Computed values

AgCuSc2O4 (space group P-6m2) was studied in r2SCAN meta-GGA, where its rms vibrational amplitude of silver along a single axis at T = 298 K equals 0.110 Å, its rms vibrational amplitude of copper along a single axis at T = 298 K equals 0.120 Å, its rms vibrational amplitude of scandium along a single axis at T = 298 K equals 0.075 Å and its rms vibrational amplitude of oxygen along a single axis at T = 298 K equals 0.077 Å.
Within r2SCAN+U, Zn2Mo3O8 (space group P63mc) is found to have an rms vibrational amplitude of zinc along a single axis at T = 298 K of 0.073 Å, an rms vibrational amplitude of molybdenum along a single axis at T = 298 K of 0.055 Å and an rms vibrational amplitude of oxygen along a single axis at T = 298 K of 0.071 Å.
In2SnTe (space group I-42d) was studied in r2SCAN+rVV10, where its rms vibrational amplitude of indium along a single axis at T = 298 K equals 0.146 Å, its rms vibrational amplitude of tin along a single axis at T = 298 K equals 0.139 Å and its rms vibrational amplitude of tellurium along a single axis at T = 298 K equals 0.128 Å.
Within r2SCAN+U, Ag2MgMnO4 (space group P2/m) is found to have an rms vibrational amplitude of silver along a single axis at T = 298 K of 0.089 Å, an rms vibrational amplitude of magnesium along a single axis at T = 298 K of 0.075 Å, an rms vibrational amplitude of manganese along a single axis at T = 298 K of 0.062 Å and an rms vibrational amplitude of oxygen along a single axis at T = 298 K of 0.074 Å.
NaGdMgWO6 (space group P21) was studied in r2SCAN meta-GGA, where its rms vibrational amplitude of sodium along a single axis at T = 298 K equals 0.116 Å, its rms vibrational amplitude of gadolinium along a single axis at T = 298 K equals 0.068 Å, its rms vibrational amplitude of magnesium along a single axis at T = 298 K equals 0.070 Å, its rms vibrational amplitude of tungsten along a single axis at T = 298 K equals 0.056 Å and its rms vibrational amplitude of oxygen along a single axis at T = 298 K equals 0.080 Å.
BaCr2O4 (space group Pmmn) was studied in r2SCAN+U, where its rms vibrational amplitude of barium along a single axis at T = 298 K equals 0.087 Å, its rms vibrational amplitude of chromium along a single axis at T = 298 K equals 0.061 Å and its rms vibrational amplitude of oxygen along a single axis at T = 298 K equals 0.073 Å.
Within r2SCAN meta-GGA, ZnPdO3 (space group R-3) is found to have an rms vibrational amplitude of zinc along a single axis at T = 298 K of 0.081 Å, an rms vibrational amplitude of palladium along a single axis at T = 298 K of 0.059 Å and an rms vibrational amplitude of oxygen along a single axis at T = 298 K of 0.077 Å.
Within r2SCAN meta-GGA, CaTiTeO6 (space group P-31c) is found to have an rms vibrational amplitude of calcium along a single axis at T = 298 K of 0.087 Å, an rms vibrational amplitude of titanium along a single axis at T = 298 K of 0.080 Å, an rms vibrational amplitude of tellurium along a single axis at T = 298 K of 0.066 Å and an rms vibrational amplitude of oxygen along a single axis at T = 298 K of 0.085 Å.
Within r2SCAN+rVV10, Sr2Ca2Bi2O (space group I4/mmm) is found to have an rms vibrational amplitude of strontium along a single axis at T = 298 K of 0.103 Å, an rms vibrational amplitude of calcium along a single axis at T = 298 K of 0.094 Å, an rms vibrational amplitude of bismuth along a single axis at T = 298 K of 0.091 Å and an rms vibrational amplitude of oxygen along a single axis at T = 298 K of 0.107 Å.
Within r2SCAN meta-GGA, Ti3Nb2C4 (space group C2/m) is found to have an rms vibrational amplitude of titanium along a single axis at T = 298 K of 0.052 Å, an rms vibrational amplitude of niobium along a single axis at T = 298 K of 0.050 Å and an rms vibrational amplitude of carbon along a single axis at T = 298 K of 0.059 Å.
Ca2Al2O5 (space group Ima2) was studied in r2SCAN meta-GGA, where its rms vibrational amplitude of calcium along a single axis at T = 298 K equals 0.075 Å, its rms vibrational amplitude of aluminum along a single axis at T = 298 K equals 0.066 Å and its rms vibrational amplitude of oxygen along a single axis at T = 298 K equals 0.076 Å.
YGaTeO6 (space group P-31c) was studied in r2SCAN meta-GGA, where its rms vibrational amplitude of yttrium along a single axis at T = 298 K equals 0.068 Å, its rms vibrational amplitude of gallium along a single axis at T = 298 K equals 0.066 Å, its rms vibrational amplitude of tellurium along a single axis at T = 298 K equals 0.055 Å and its rms vibrational amplitude of oxygen along a single axis at T = 298 K equals 0.076 Å.
Sr3CoRuO6 (space group C2/c) was studied in r2SCAN+U, where its rms vibrational amplitude of strontium along a single axis at T = 298 K equals 0.076 Å, its rms vibrational amplitude of cobalt along a single axis at T = 298 K equals 0.085 Å, its rms vibrational amplitude of ruthenium along a single axis at T = 298 K equals 0.059 Å and its rms vibrational amplitude of oxygen along a single axis at T = 298 K equals 0.086 Å.
Within r2SCAN meta-GGA, B8 aluminum arsenide is found to have an rms vibrational amplitude of aluminum along a single axis at T = 298 K of 0.099 Å and an rms vibrational amplitude of arsenic along a single axis at T = 298 K of 0.083 Å.
Within r2SCAN+rVV10, CuAlCr4Te8 (space group F-43m) is found to have an rms vibrational amplitude of copper along a single axis at T = 298 K of 0.111 Å, an rms vibrational amplitude of aluminum along a single axis at T = 298 K of 0.094 Å, an rms vibrational amplitude of chromium along a single axis at T = 298 K of 0.089 Å and an rms vibrational amplitude of tellurium along a single axis at T = 298 K of 0.090 Å.
Within r2SCAN+U, Ca2NiTe4O10Cl2 (space group P-1) is found to have an rms vibrational amplitude of calcium along a single axis at T = 298 K of 0.101 Å, an rms vibrational amplitude of nickel along a single axis at T = 298 K of 0.097 Å, an rms vibrational amplitude of tellurium along a single axis at T = 298 K of 0.092 Å, an rms vibrational amplitude of chlorine along a single axis at T = 298 K of 0.153 Å and an rms vibrational amplitude of oxygen along a single axis at T = 298 K of 0.111 Å.
Within r2SCAN meta-GGA, Ca6HfS8 (space group Fm-3m) is found to have an rms vibrational amplitude of calcium along a single axis at T = 298 K of 0.092 Å, an rms vibrational amplitude of hafnium along a single axis at T = 298 K of 0.082 Å and an rms vibrational amplitude of sulfur along a single axis at T = 298 K of 0.087 Å.
Within r2SCAN meta-GGA, Ca6Sn2Ge (space group P-62m) is found to have an rms vibrational amplitude of calcium along a single axis at T = 298 K of 0.117 Å, an rms vibrational amplitude of tin along a single axis at T = 298 K of 0.107 Å and an rms vibrational amplitude of germanium along a single axis at T = 298 K of 0.111 Å.
MgS2 (space group Pa-3) was studied in r2SCAN meta-GGA, where its rms vibrational amplitude of magnesium along a single axis at T = 298 K equals 0.096 Å and its rms vibrational amplitude of sulfur along a single axis at T = 298 K equals 0.086 Å.
Within r2SCAN meta-GGA, magnesium metaborate (MgB2O4) (space group C2/c) is found to have an rms vibrational amplitude of magnesium along a single axis at T = 298 K of 0.072 Å, an rms vibrational amplitude of boron along a single axis at T = 298 K of 0.061 Å and an rms vibrational amplitude of oxygen along a single axis at T = 298 K of 0.062 Å.
NiGaCr4S8 (space group F-43m) was studied in r2SCAN meta-GGA, where its rms vibrational amplitude of nickel along a single axis at T = 298 K equals 0.085 Å, its rms vibrational amplitude of gallium along a single axis at T = 298 K equals 0.078 Å, its rms vibrational amplitude of chromium along a single axis at T = 298 K equals 0.074 Å and its rms vibrational amplitude of sulfur along a single axis at T = 298 K equals 0.076 Å.
K8TiAs4 (space group Fd-3m) was studied in r2SCAN+rVV10, where its rms vibrational amplitude of potassium along a single axis at T = 298 K equals 0.159 Å, its rms vibrational amplitude of titanium along a single axis at T = 298 K equals 0.107 Å and its rms vibrational amplitude of arsenic along a single axis at T = 298 K equals 0.123 Å.
BaBi2F12 (space group P-1) was studied in r2SCAN+rVV10, where its rms vibrational amplitude of barium along a single axis at T = 298 K equals 0.114 Å, its rms vibrational amplitude of bismuth along a single axis at T = 298 K equals 0.103 Å and its rms vibrational amplitude of fluorine along a single axis at T = 298 K equals 0.140 Å.
Within r2SCAN+U, In2GaVO6 (space group R3) is found to have an rms vibrational amplitude of indium along a single axis at T = 298 K of 0.065 Å, an rms vibrational amplitude of gallium along a single axis at T = 298 K of 0.064 Å, an rms vibrational amplitude of vanadium along a single axis at T = 298 K of 0.060 Å and an rms vibrational amplitude of oxygen along a single axis at T = 298 K of 0.074 Å.
YFeSi (space group P4/nmm) was studied in r2SCAN meta-GGA, where its rms vibrational amplitude of yttrium along a single axis at T = 298 K equals 0.074 Å, its rms vibrational amplitude of iron along a single axis at T = 298 K equals 0.081 Å and its rms vibrational amplitude of silicon along a single axis at T = 298 K equals 0.080 Å.